DFT results

Crystal; Space group; Method; Result
Fe₃Co₄Ge₂; #164; r2SCAN meta-GGA; "single-axis rms displacement u_rms (Fe, 0 K) 0.039 angstrom; single-axis rms displacement u_rms (Co, 0 K) 0.039 angstrom; single-axis rms displacement u_rms (Ge, 0 K) 0.037 angstrom"
Cs₂Li₂TiO₄; #2; r2SCAN meta-GGA; "single-axis rms displacement u_rms (Cs, 0 K) 0.047 angstrom; single-axis rms displacement u_rms (Li, 0 K) 0.083 angstrom; single-axis rms displacement u_rms (Ti, 0 K) 0.042 angstrom; single-axis rms displacement u_rms (O, 0 K) 0.066 angstrom"